Computed values

r2SCAN+rVV10 predicts that Ba2Cu2Se2S (C2/m) has an atomic volume of 24.0 A^3/atom.